Computed values

* Au3In2Ga (Cmcm): DFT (r2SCAN) total magnetic moment 0.00 μB/formula unit
* Li3Ba3YSc2O9 (C222_1): r2SCAN+rVV10 magnetic moment 0.00 μB/formula unit
* SrCa2Co3N3 (P4_2/mmc): DFT (r2SCAN) magnetic moment 0.00 μB/formula unit
* HfTiNbVO8 (Cm): DFT-PBEsol (remark: another spin order may be lower) total spin moment per formula unit 1.98 μB